Formula  Symmetry  Method  Remark  Result
Sc3CoPd4SbTe3  R3m  DFT-r2SCAN  -  cell volume V (hexagonal axes) 776.5 Å³; number of atoms in the cell 36; volume per atom 21.57 Å³
Ga<sub>4</sub>Al<sub>3</sub>Sb<sub>4</sub>As<sub>3</sub>  Imm2, orthorhombic  PET-OMat-S (machine-learned potential)  -  cell volume 766.2 Å³; number of formula units Z 2
CrMo<sub>3</sub>Fe<sub>2</sub>  Amm2, orthorhombic  DFT-r2SCAN  doubtful  volume of the conventional unit cell 165.3 Å³; number of atoms in the cell 12; volume per atom 13.78 Å³
LiAuF<sub>2</sub>  R-3m, rhombohedral  r²SCAN50  -  conventional cell volume (hexagonal axes) 144.1 Å³; number of formula units Z 3
TiWAl<sub>10</sub>  P312, trigonal  EAM (force field)  -  cell volume V 204.3 Å³; number of atoms in the cell 12; volume per atom 17.02 Å³
TaS<sub>5</sub>  P2<sub>1</sub>/m, monoclinic  r²SCAN+D3(BJ)  -  volume of the unit cell (Z = 2) 255.6 Å³; volume per atom 21.30 Å³
CrTa<sub>2</sub>O<sub>6</sub>  P4<sub>2</sub>/mnm, tetragonal  DFT-r2SCAN  -  unit-cell volume 200.7 Å³; number of formula units Z 2
RbKBaSrBr<sub>6</sub>  R3, rhombohedral  MS-PBEl  -  unit cell volume (hexagonal axes) 1338 Å³; number of formula units Z 3
NbWTi2O8  Immm  MACE-MPA-0 (machine-learned potential)  doubtful: it relaxed to a cell whose proportions differ from the given one's by over 8%  unit-cell volume 279.6 Å³; number of atoms in the cell 24
PbHI3  P-1  r²SCAN+rVV10  -  unit cell volume 376.1 Å³; number of atoms in the cell 10
LaPtPb<sub>2</sub>Si  I4mm, tetragonal  rev-vdW-DF2  -  volume of the conventional unit cell 254.9 Å³; number of atoms in the cell 10
Fe2Al5Ge3  Cm  DFT-r2SCAN  -  unit cell volume 330.0 Å³; number of formula units Z 2; volume per atom 16.50 Å³
Nb<sub>2</sub>WS<sub>6</sub>  C2/m, monoclinic  r²SCAN+D3(BJ)  -  cell volume V 347.2 Å³; number of formula units Z 2
Li<sub>4</sub>BeN<sub>2</sub>  P6<sub>3</sub>/mmc, hexagonal  DFT-r2SCAN  -  cell volume V (Z = 2) 129.1 Å³
RbYIn<sub>2</sub>Cl<sub>6</sub>  R3, rhombohedral  DFT-PBEsol  -  cell volume V (hexagonal axes) 1004 Å³; number of atoms in the cell 30
PdCu  P-6m2, hexagonal  EAM (force field)  -  unit cell volume 27.21 Å³; number of atoms in the cell 2; volume per atom 13.61 Å³
FeAlGe  P4/nmm, tetragonal  SevenNet-0 (machine-learned potential)  -  volume of the unit cell (6 atoms) 87.25 Å³; volume per atom 14.54 Å³
LiMn<sub>4</sub>O<sub>8</sub>  Cm, monoclinic  r²SCAN+U  -  volume of the conventional unit cell 273.5 Å³; number of formula units Z 2; volume per atom 10.52 Å³
cubic ZrO  -  DFT-r2SCAN  -  volume of the unit cell 95.79 Å³; number of formula units Z 4; volume per atom 11.97 Å³
Li3Rh  Fm-3m  DFT-r2SCAN  -  volume of the conventional unit cell (16 atoms) 213.4 Å³
SrLa<sub>2</sub>O<sub>4</sub>  Cmcm, orthorhombic  DFT-PBE  -  cell volume V (28 atoms) 494.8 Å³
Ta<sub>2</sub>NbN<sub>3</sub>  R32, rhombohedral  AM05  -  volume of the unit cell (hexagonal axes, 18 atoms) 191.9 Å³
NaBaAgGeS4  I-4  DFT-PBEsol  -  volume of the conventional unit cell (16 atoms) 377.3 Å³
CsLiGa<sub>2</sub>S<sub>2</sub>Cl<sub>4</sub>  P1, triclinic  HSEsol  -  volume of the conventional unit cell 263.7 Å³; number of formula units Z 1
Ru3CuCo3  R3m  MACE-MPA-0 (machine-learned potential)  -  unit cell volume (hexagonal axes) 263.8 Å³; number of atoms in the cell 21
BaCaCdSb<sub>2</sub>  Cmc2<sub>1</sub>, orthorhombic  PET-OMat-S (machine-learned potential)  -  cell volume V 679.2 Å³; number of atoms in the cell 20
Ba<sub>2</sub>GaSe<sub>4</sub>  P2<sub>1</sub>/c, monoclinic  r²SCAN+rVV10  -  conventional cell volume (Z = 8) 1701 Å³
Na2InHf2N4F  R-3m  DFT-HSE06  -  volume of the unit cell (hexagonal axes, Z = 3) 377.1 Å³; volume per atom 12.57 Å³
KInPaCl<sub>6</sub>  P-31c, trigonal  r²SCAN+rVV10  -  volume of the unit cell (Z = 2) 603.5 Å³; volume per atom 33.53 Å³
Pu2C3-type Y<sub>2</sub>C<sub>3</sub>  -  DFT-r2SCAN  -  unit cell volume 560.0 Å³; number of formula units Z 8
orthorhombic SiAs<sub>2</sub>  -  DFT-r2SCAN  -  cell volume 593.5 Å³; number of atoms in the cell 24
K2UO4  I4/mmm  r²SCAN+D3(BJ)  -  volume of the unit cell (14 atoms) 245.4 Å³